| Formula | Space group | System | Method | Remark | Result |
|---|---|---|---|---|---|
| face-centered cubic Ag(110) on a cubic Sc$_{2}$O$_{3}$(110) substrate | - | - | r2SCAN+rVV10 with HSE06 band edges | this method failed a lab check: a barrier's change between two metals on one substrate | electron Schottky barrier 2.24 eV; hole Schottky barrier 3.45 eV |
| BaCe2MnS5 | I4/mcm | - | r2SCAN shifted to the HSE06 gap | - | computed absorption edge offset above E$_{g}$ 0.14 eV; direct optical absorption onset E$_{onset}$ at 10 μm⁻¹ 3.58 eV; direct contribution to the absorption coefficient at 589 nm 0.00 per μm; theoretical maximum power conversion efficiency of a 0.5 μm thick solar cell from direct absorption 15.1 % |
| Se$_{50}$Te$_{21}$As$_{19}$Ge$_{10}$ glass | - | - | r2SCAN+rVV10 | a learned potential made the glass | material density 4.632 g/cm³; elastic modulus (E) 16.228 GPa; average coordination number Z 2.420; bond length averaged over all bonds 2.480 Å; ΔE$_{f}$ -0.039 eV atom⁻¹ |
| triclinic Br1 Cl2 Cu2 Hg1 I1 | No. 1 | - | PBEsol | - | volume 26 Å3/atom |
| rhombohedral Cs1 P1 Sr1 | No. 166 | - | PBEsol | - | formation energy from the elements -0.5 eV atom⁻¹ |
| tetragonal Pt1 Ti5 Zn4 | No. 123 | - | r²SCAN | - | mean Bader atomic volume of titanium 11.6 Å³; mean Bader atomic volume of platinum 22.9 Å³; mean Bader atomic volume of zinc 18.3 Å³ |
| orthorhombic Ni1 S5 Y7 | No. 63 | - | r²SCAN | - | free-carrier plasma frequency 2.70 eV; root mean square (RMS) electron velocity on the Fermi surface 3.63 ×10⁵ m/s; ρλ 26.7 ×10⁻¹⁶ Ω m²; min. plasma freq. 2.10 eV; largest principal value of ω$_{p}$ 3.31 eV; ρλ product along the best axis 18.9 ×10⁻¹⁶ Ω m² |
| orthorhombic Ba1 Ca1 P2 Zn1 | No. 36 | - | r2SCAN+rVV10 and r2SCAN | - | second-order elastic constant C$_{44}$ 27.7 GPa; second-order elastic constant C$_{55}$ 39.2 GPa; second-order elastic constant C$_{66}$ 49.7 GPa |
| C1b MnPtSb | - | - | r²SCAN | - | bulk elastic modulus 118 GPa |
| tetragonal AgTaF$_{6}$(001) on an orthorhombic CsCuO(100) substrate | - | - | r2SCAN+rVV10 | - | work of separation 0.827 J/m²; closest atomic contact across the interface 2.16 Å; dipole-induced potential shift at the interface 0.982 eV |
| orthorhombic MgSnN$_{2}$ | - | Sb-on-Sn substitution | DD-RSH-CAM | - | (+/0) CTL above the VBM 2.68 eV; donor ionization energy (+/0) 0.03 eV |
| A15 V$_{3}$Sb | - | - | r²SCAN | - | plasma frequency 1.8 eV; v$_{F}$,rms 0.20 ×10⁶ m/s; Allen–Dynes logarithmically averaged phonon energy 24 meV; ħω̄_2 27 meV; λ⟨(ħω)²⟩ 340 meV²; λ-weighted median phonon energy 29 meV |
| Cs3Sr2CaCl9 | P-3m1 | - | r2SCAN+rVV10 | - | Ca quadrupolar coupling constant C$_{Q}$ (absolute value) 0.088 MHz; frequency of the uppermost Ca NQR line 0.019 MHz |
| tetragonal Ba2 Cu1 O6 Os1 | No. 139 | - | Meep, on r2SCAN | - | extinction ratio of the wire grid at 365 nm 14.8 dB; WGP transmission T (λ = 365 nm) 68 % |
| MgHg4Te5 | I-4m2 | - | r2SCAN+rVV10 | - | DOS at E$_{F}$ with SOC 0.01 per eV per atom |
| monoclinic C1 Na2 O7 Si1 V1 | No. 11 | - | r2SCAN+U | - | V quadrupolar coupling constant C$_{Q}$ (absolute value) 9.39 MHz; frequency of the uppermost V NQR line 1.94 MHz; main component V$_{zz}$ of the EFG tensor at Si -2.89 ×10²¹ V/m²; EFG asymmetry (Si) 0.53; main component V$_{zz}$ of the EFG tensor at C 2.88 ×10²¹ V/m²; EFG asymmetry (C) 0.37 |
| triclinic Li3 Mn1 Ni3 O8 | No. 2 | - | r2SCAN+U shifted to the HSE06 gap | - | refractive index n at 50° from [010] (λ = 589 nm) 2.37; n at 589 nm along the indicatrix axis 34° from the crystallographic c axis 2.70; n$_{a}$(589 nm) 2.77 |
| monoclinic Hf2 La2 O7 | No. 4 | - | r²SCAN | - | hole effective mass along the b axis 8.8 mₑ; m*$_{h}$ (17° off [101]) 9.3 mₑ; m*$_{h}$ (12° off [10−1]) 13 mₑ |
| orthorhombic As1 Ga2 Rh5 | No. 55 | (0 1 0) surface plane, RhAs-terminated, with Rh beneath | r²SCAN | - | electron work function 4.6 eV |
| monoclinic Cr1 Cs1 Li1 O4 | No. 14 | - | HSE06 | - | computed energy gap 4.5 eV |
| triclinic CH$_{6}$CaN$_{2}$O$_{10}$Re$_{2}$ | No. 2 | - | HSE06 | - | computed direct band gap 4.83 eV; computed SOC-corrected band gap 4.77 eV; computed direct band gap with SOC 4.80 eV |
| InCrMo2O8 | P-3m1 | - | HSE06 | - | electronic part of the relative permittivity (ε$_{el}$) 3.80; refractive index n 1.95; birefringence 0.131; reflectivity below the band gap 0.104; electronic polarizability 23.1 Å³ per formula unit |
| trigonal Cl6 Hg1 Pb1 Sr1 | No. 163 | - | r2SCAN+rVV10 | - | 6s orbital population per Pb atom (occupied states) 2.0; occupied Pb 6s band center relative to the valence band maximum -6.00 eV; 6p orbital population per Pb atom (occupied states) 1.2; 5d orbital population per Hg atom (occupied states) 10; occupied Hg 5d band center relative to the valence band maximum -5.44 eV; 3p orbital population per Cl atom (occupied states) 5.6 |
| K3Ca2NbO6 | C2/m | - | r2SCAN shifted to the HSE06 gap | - | RI (λ = 589 nm, ⊥ ab plane) 1.86; refractive index for 589 nm light polarised parallel to the b-axis 1.90; n$_{a}$(589 nm) 1.90 |